{"compound": "Cu2CdSiTeS3(111) surface", "space_group": "Cm", "method": "r2SCAN", "surface formation energy [J/m^2]": 0.41}